Crystal  Space group  Theory  Remark  Result  experiment
Sc5TiW2Zn4  I4mm  PET-OMat-S (machine-learned potential)  doubtful: the cell and its end members may not have kept one structure  E_mix (ref. Ti3WZn2 and Sc3WZn2, both P4/mmm) -19.89 meV/atom  -
orthoferrite TbFeO3  -  HSEsol  4f moments left out  spin moment at the Fe site 3.94 μ_B  ordered moment = 4.8 μB (for Fe, 1.5 K, neutron diffraction)
C7H5Br2NO2  P-1, no. 2  LDA  doubtful  CBM effective mass 6.19 mₑ  -
rutile zinc(II) fluoride  -  MS2  without LO-TO splitting  top zone-centre optical mode 510 1/cm  highest zone-centre phonon = 522 cm⁻¹ (rutile, B2g Raman)